We ran r2SCAN on Ba on 6H-SiC(0001) and found that its areal energy density of the interface is 1.37 J/m^2.

When Sc5Si3 on Si(001), with segregated Al is calculated with r2SCAN, the areal energy density of the interface is 0.77 J/m^2.

When the β-Ga2O3 (100)/CoSi2 interface is calculated with r2SCAN, the areal energy density of the interface is 1.65 J/m^2.

We ran r2SCAN on Zr on β-Ga2O3(010) and found that its areal energy density of the interface is -3.40 J/m^2.

When Ru on BeTe(001) is calculated with r2SCAN, the areal energy density of the interface is 1.72 J/m^2.

We ran r2SCAN on the AlGaAs2 (110)/Rh interface and found that its areal energy density of the interface is -0.101 J/m^2.

When the AlGaSb2 (001)/Ti3Ir interface is calculated with r2SCAN, the areal energy density of the interface is 0.60 J/m^2.

We ran r2SCAN on YIn3 on Ge(001) and found that its areal energy density of the interface is 0.52 J/m^2.

When the 6H-SiC (0001)/Sm interface is calculated with r2SCAN, the areal energy density of the interface is 1.14 J/m^2.

We ran r2SCAN on the InGaAs2 (001)/TiZn2 interface and found that its areal energy density of the interface is 0.43 J/m^2.

When the GaN (0001)/Ni2In3 interface is calculated with r2SCAN, the areal energy density of the interface is 1.68 J/m^2.

We ran r2SCAN on RhTe2 on β-Ga2O3(100) and found that its areal energy density of the interface is 1.11 J/m^2.

When the Ge (110)/NbPd3 interface is calculated with r2SCAN, the areal energy density of the interface is 0.30 J/m^2.

When V3Pd on Ge(111) is calculated with r2SCAN, the areal energy density of the interface is 0.14 J/m^2.

We ran r2SCAN on the AlGaAs2 (001)/Y3Si5 interface and found that its areal energy density of the interface is -0.275 J/m^2.

When the AlN (0001)/Re2P interface is calculated with r2SCAN, the areal energy density of the interface is 1.85 J/m^2.

We ran r2SCAN on the GaN (000-1)/ZrRuSi interface and found that its areal energy density of the interface is -0.30 J/m^2.

When the InAlAs2 (110)/NbGe2 interface is calculated with r2SCAN, the areal energy density of the interface is 1.05 J/m^2.

When the 4H-SiC (000-1)/MgIn interface is calculated with r2SCAN, the areal energy density of the interface is 1.38 J/m^2.

When LaZn4 on 4H-SiC(0001) is calculated with r2SCAN, the areal energy density of the interface is 1.73 J/m^2.

We ran r2SCAN on the α-Ga2O3 (0001)/MgGa2 interface and found that its areal energy density of the interface is -0.82 J/m^2.

When PtGe on AlP(001) is calculated with r2SCAN, the areal energy density of the interface is 0.689 J/m^2.

When the InGaAs2 (001)/ScCu interface is calculated with r2SCAN, the areal energy density of the interface is -0.97 J/m^2.

When the AlGaN2 (000-1)/ScGa3 interface is calculated with r2SCAN, the areal energy density of the interface is 0.79 J/m^2.

When the β-Ga2O3 (100)/OsB2 interface is calculated with r2SCAN, the areal energy density of the interface is 1.07 J/m^2.

When the Si (110)/Ru2Si interface, with O segregation is calculated with r2SCAN, the areal energy density of the interface is -1.45 J/m^2.

We ran r2SCAN on the c-BN (001)/Zr2Ni interface and found that its areal energy density of the interface is 2.74 J/m^2.

When the c-BN (110)/Mg3La interface is calculated with r2SCAN, the areal energy density of the interface is 2.69 J/m^2.

When the c-BN (001)/HfSn interface is calculated with r2SCAN, the areal energy density of the interface is 2.82 J/m^2.

When YCu2 on AlP(001) is calculated with r2SCAN, the areal energy density of the interface is -0.52 J/m^2.

We ran r2SCAN on the AlSb (001)/Eu interface and found that its areal energy density of the interface is -2.34 J/m^2.

We ran r2SCAN on the β-Ga2O3 (001)/AuPb3 interface and found that its areal energy density of the interface is 1.38 J/m^2.